AgSe2Y in No. 19 by r²SCAN -> modulus of elasticity in shear 24.2 GPa, modulus of elasticity 63.6 GPa, Poisson's coefficient ν 0.31, theoretical density 5.91 g/cc, incompressibility K 56.4 GPa, A^U 0.12; vs experiment: density = 5.79 g/cm³ (orthorhombic, AgErSe2 type, X-ray density)
Cd2S3Zn in No. 44 by a model fitted to full electron-phonon transport (PBEsol, on bands fitted to HSE06's, with spin-orbit coupling) -> highest direction-averaged hole power factor (PF), modeled by a fit to full matrix elements 9.6 μW/(cm K²)
BH6KN2 in No. 4 by r²SCAN+rVV10 -> average Bader volume per K atom 19.8 Å3, average Bader volume per B atom 2.9 Å3, average Bader volume per N atom 13.7 Å3, average Bader volume per H atom 6.9 Å3
Al3Ca3NbO14Si2 in No. 150 by SevenNet-l3i5 (machine-learned potential) -> C44 38.74 GPa, Hill-averaged Poisson ratio 0.317, longitudinal acoustic velocity (polycrystalline average) 6.806 km/s, polycrystalline transverse sound velocity 3.525 km/s, Debye temperature Θ_D from the average sound velocity 509.0 K
Fe2V3 in No. 123 by r²SCAN -> ε′(633 nm) 2.0, imaginary part of the dielectric constant at a wavelength of 633 nm 22
Al4PtRh3 in No. 229 by MACE-MPA-0 (machine-learned potential) (remark: doubtful: the cell is unstable against strain in DFT) -> shear modulus (VRH average) 67.67 GPa, Hill Young's modulus E_H 182.0 GPa, Hill-averaged Poisson ratio 0.344, longitudinal acoustic velocity (polycrystalline average) 5.561 km/s, polycrystalline transverse sound velocity 2.709 km/s, Debye temperature Θ_D from the average sound velocity 378.0 K
In2Mg3Sc4 in No. 164 by r²SCAN -> formation energy from the elements -0.28 eV atom⁻¹
Cs2CuAuCl2Br4 in I4/mmm, -2% uniaxial strain along [100] by PBE0 -> calculated VBM–CBM gap 1.85 eV